formula, symmetry, system, method, theoretical bandgap energy [eV], lab value
beta-cristobalite SiO2, I-42d, "+2% uniaxial strain along [110], other dimensions held", sX-LDA, 7.3, unstrained SiO2 (phase not stated): band gap 9.0 eV (indirect)
monoclinic ZrMnAu4, C2/m, -, PBEsol+DMFT, 0.0, -